DFT results

NiP2TeO8 (P-1) by r2SCAN+U -> second-order elastic constant C24 1.0 GPa, second-order elastic constant C25 -5.0 GPa, second-order elastic constant C26 3.1 GPa, second-order elastic constant C34 0.0 GPa, second-order elastic constant C35 -20.9 GPa, second-order elastic constant C36 10.5 GPa
WZrNb (Imma) by HSE06 -> ΔE_f 0.4 eV atom⁻¹
ScAlO3 (P63/mmc) by r²SCAN -> conduction-band density of states effective mass 3.48 m_e, hole density-of-states effective mass 1.87 m_e, smallest vertical gap to the next band up among states near the conduction band edge 0.16 eV, lightest principal electron mass 1.42 m_e, maximum directional electron effective mass 1.59 m_e, energy separation between the CBM and the opposite-spin conduction band edge 0.00 eV
zinc-blende SiGe, nearest-neighbor V_Ge–F_i pair, modeled as an ordered alloy by HSE06 (remark: v_Ge–F_i can rearrange into a lower defect; shallow levels aren't counted) -> lower limit of the stable charge-state range -2 e
Ag4Ni2(TeO6)(TeO3) (Cm) by r2SCAN+U -> modulus of elasticity in shear 21 GPa, E 56 GPa
CdPb5Se3Te3 (P3m1), under biaxial strain of -4.5% in the (11-20) plane, other dimensions fixed by r²SCAN -> orientationally averaged effective hole mass (harmonic average) 0.169 m_e, mean in-plane stress σ_∥ (positive = tensile) -6.348 GPa
C18H22N4O6 (P-1) by r2SCAN+rVV10 -> incompressibility 15 GPa
ZnBiLaSrO6 (P2_1), Li_Zn defect by r2SCAN, against HSE06's band edges -> depth of the donor charge transition level from the CBM 1.74 eV, E_A − E_V 0.66 eV, depth of the deepest CTL from the closest band edge 0.66 eV
Mg5Ni3O8 (R-3m), at 600 K by r2SCAN+U -> κ_L 11 W/m·K, lattice thermal conductivity κ_pure of isotopically pure material 11 W/m·K, lattice thermal conductivity at a grain size of 100 nm 7.7 W/m·K, lattice component of thermal diffusivity 2.6 mm²/s, C_V/V 4.18 MJ/(m³ K), anharmonic phonon line width in % of frequency (heat-capacity-weighted average) 2.5
KGeVS3 (P2_1/m) by r²SCAN -> magnetic polarization J 0.17 T
TbSm2K3Se6 (C2/m) by r2SCAN+rVV10 -> effective electron mass in the b direction 0.46 m_e, electron effective mass m_e* along the a direction 0.46 m_e, electron effective mass perpendicular to the ab plane 0.72 m_e
ZnAs2 (P2_1/c), r2SCAN-optimized structure by G0W0 from HSE06 -> calculated band-gap energy 1.2 eV [experimental value: band gap 0.9 eV (298 K)]
In3Zr2Sc (Cmmm), Ta_Sc defect, on 1 of 6 sublattice sites by r²SCAN -> lattice constant a 4.418 Å, b 13.31 Å, lattice constant c 4.446 Å, average bond length at the dopant site (12 nearest neighbors) 3.092 Å, ΔV_atom/V_atom -0.847 %
interstitial chlorine at the interface of germanium grown on (110)-oriented silicon, at a coverage of 1.59 × 10¹⁴ atoms cm⁻² by r²SCAN (remark: another sort of site lies lower) -> relative energy of an interstitial in bulk silicon (main interface site as zero) 0.12 eV, energy on the substitutional site in the first atomic layer of Ge relative to the main interface site -0.09 eV, substitutional impurity energy in the second atomic plane of germanium, referenced to the principal interface site -0.04 eV, E(interstitial at interface) − E(main interface site) 0.00 eV, energy difference ΔE for Ge-site substitution in bulk-like Ge, measured from the main interface site -0.14 eV, relative energy of an interstitial in bulk germanium (main interface site as zero) 0.00 eV
NbRbB2O6 (Pmn2_1) by r²SCAN (remark: signs depend on the cell's orientation) -> piezoelectric coefficient e15 0.10 C m⁻², piezoelectric coefficient e24 -0.04 C m⁻², piezoelectric coefficient e31 0.57 C m⁻², piezoelectric coefficient e32 0.14 C m⁻², piezoelectric coefficient e33 0.00 C m⁻²
Bi2O3 (P2_1/c), S_O defect, 4e site (0.07, 0.13, 0.82) by r2SCAN with HSE06 band edges (remark: further charges may be stable) -> ZPL energy for electron capture by the +2 charge state 2.18 eV, lattice relaxation energy for electron capture by the +2 charge state 1.83 eV, mean phonon energy ħω for electron capture at q = +2 16 meV, lower limit on the Huang–Rhys factor for electron capture by a center of charge +2 116.1, classical activation energy for non-radiative electron capture by a centre of charge +2 0.02 eV
ErTaO4 (C2/c), at 300 K by r²SCAN -> lattice thermal conductivity (κ_l) along [100] 7.0 W/m·K, lattice contribution to the b-axis thermal conductivity 4.5 W/m·K, κ_lat (c axis) 6.8 W/m·K
Ti4C (C2/m) by PET-MAD, harmonic, on a structure that the potential relaxed and DFT didn't -> lowest zone-center optical phonon frequency (MLIP, imaginary shown as negative) 17 1/cm, maximum phonon frequency at Γ from a machine-learned interatomic potential (no NAC) 688 1/cm, phonon ω_min over cell-doubling q (ML potential, < 0 if imaginary) 7 1/cm, imaginary soft-mode frequency from an ML potential (most negative value, 0 if none) 0 1/cm, maximum phonon frequency (machine-learning potential) 700 1/cm, average phonon frequency from a machine-learning interatomic potential 285 1/cm
Cu12Al3Ti (Fmm2) by PBEsol -> density of states within about 0.4 eV of the Fermi energy 0.316 states/eV per atom
Cu3Ti (Pmmn), at 300 kelvin by r²SCAN -> median free path ℓ of the phonons that carry heat 13 nm, median velocity of the phonons responsible for heat conduction 2.6 km s⁻¹, median relaxation time τ of the heat carriers 4.5 ps
Ga2InP3 (I-4m2), (001)-plane biaxial strain: +2.4% by PBEsol -> frequency of the lowest Γ-point optical mode (negative values denote imaginary frequencies) 74.41 1/cm, average lattice thermal conductivity at 300 K 41.89 W/m·K, lattice contribution to the thermal conductivity normal to the c axis at 300 K 48.10 W/m·K, Tr(κ_L)/3 at 300 K with zero isotopic mass variance 43.52 W/m·K
V2Co2SrO8 (I4_1cd) by HSE06 -> magnitude of the largest Co magnetic moment within atomic spheres 2.60 μ_B
Ca2Pd5Zn2Ga (P4/mbm) by r²SCAN -> spectral reflectance R(λ) at 450 nm 51 %, spectral reflectance R(λ) at 550 nm 52 %, spectral reflectance R(λ) at 633 nm 62 %, spectral reflectance R(λ) at 650 nm 64 %
In2O3-MgO-GeO2 glass (molar ratio 49.3:43.3:7.5) by r2SCAN+rVV10 (remark: a learned potential made the glass) -> mass per unit volume 5.912 g/cm^3, E 108.846 GPa, mean cationic coordination number ⟨CN⟩ 5.339, average bond distance 2.112 Å, formation energy E_f -2.049 eV atom⁻¹